Calculated properties

| Crystal | Theory | Result |
|---|---|---|
| P42/mnm Bi2MgO6(100) on R-3c Al2O3(01-12) | r²SCAN+rVV10 | minimum atom–atom distance between film and substrate 1.80 Å; interface dipole potential 1.35 eV |
| ZrRu(110) on AlSb(110) | r²SCAN+rVV10 | minimum atom–atom distance between film and substrate 2.38 Å; interface dipole potential 0.04 eV |
| Pt(100) on SiC(100) (F-43m) | r²SCAN+rVV10 | minimum atom–atom distance between film and substrate 1.98 Å; interface dipole potential -0.731 eV |
| Ta2C(10-10) on 4H SiC(10-10), lattice match 3 | r²SCAN+rVV10 | minimum atom–atom distance between film and substrate 2.32 Å; interface dipole potential -0.481 eV |
| TaSb2(001) on Ag2BaSnS4(010) | r²SCAN+rVV10 | minimum atom–atom distance between film and substrate 2.43 Å; interface dipole potential -1.31 eV |
| P63/mmc Ti2GaN(0001) on 4H SiC(10-10) | r²SCAN+rVV10 | minimum atom–atom distance between film and substrate 2.08 Å; interface dipole potential 0.22 eV |
| P63/mcm Ti5Si3(10-10) on Cmc21 Si2N2O(110) | r²SCAN+rVV10 | minimum atom–atom distance between film and substrate 2.12 Å; interface dipole potential -0.54 eV |
| ZrTe(10-10) on ZnSnP2(110) | r²SCAN+rVV10 | minimum atom–atom distance between film and substrate 2.76 Å; interface dipole potential 0.04 eV |
| V2B3(111) on AuSn(0001) | r²SCAN+rVV10 | minimum atom–atom distance between film and substrate 2.05 Å |
| PtGe2(101) on AlSb(110) | r²SCAN+rVV10 | minimum atom–atom distance between film and substrate 2.43 Å |
| Sb2Te(0001) on Ag5SbS4(110) | r²SCAN+rVV10 | minimum atom–atom distance between film and substrate 2.94 Å; interface dipole potential -0.47 eV |
| PdCoO2(0001) on trigonal GeO2(01-11), lattice match 3 | r²SCAN+rVV10 | minimum atom–atom distance between film and substrate 2.02 Å |
| Al(111) on AlAsO4(0001) | r²SCAN+rVV10 | minimum atom–atom distance between film and substrate 1.85 Å; interface dipole potential 0.583 eV |
| Fm-3m CoSi2(111) on Fm-3m KI(100) | r²SCAN+rVV10 | minimum atom–atom distance between film and substrate 3.20 Å; interface dipole potential 0.96 eV |
| In2O3(100) on Ca4Sb2O(001) | r²SCAN+rVV10 | minimum atom–atom distance between film and substrate 2.17 Å |
| P63/mmc Nb2AlC(0001) on I-42m Cu2ZnGeSe4(101) | r²SCAN+rVV10 | minimum atom–atom distance between film and substrate 2.51 Å; interface dipole potential -0.03 eV |